DFT results

Q: What does DD-RSH-CAM give for S on O's site in ZnSeO3 [Pnma] (site 8d at 0.19 0.08 0.37) (remark: further charges may be stable)?
A: The (+3/+4) defect level above the top of the valence band is 0.87 eV, the (+3/+4) defect level below the bottom of the conduction band is 5.45 eV, the (+2/+3) defect level above the top of the valence band is 1.34 eV, the (+2/+3) defect level below the bottom of the conduction band is 4.98 eV, the (0/+2) defect level above the top of the valence band is 1.97 eV and the (0/+2) defect level below the bottom of the conduction band is 4.36 eV.

Q: What does r2SCAN give for a (100)-oriented tetragonal Ta9VO25 surface [I-4] (terminated by O over Ta (out of TaO), O (out of TaO2), a half-occupied layer of O, TaO (out of TaO2), O (out of TaO) and O, from the bulk band edges)?
A: The surface ionization energy is 6.08 eV.